DFT results

compound; space group; method; result
LiYS2; R-3m; PET-OMat-S (machine-learned potential); "unit cell volume (hexagonal axes, Z = 3) 244.9 Å³; volume per atom 20.40 Å³"
In2B2N3As; P-6m2; rev-vdW-DF2; "unit cell volume 108.1 Å³; number of atoms in the cell 8"
F48 Mg8 Po1 Si7; R-3, #148; HSE06 hybrid DFT; unit cell volume (hexagonal axes, Z = 3) 2365 Å³
C1 N1 Nb1 Zr1; R3m, #160; DFT-LDA; "unit cell volume (hexagonal axes) 136.2 Å³; number of formula units Z 3"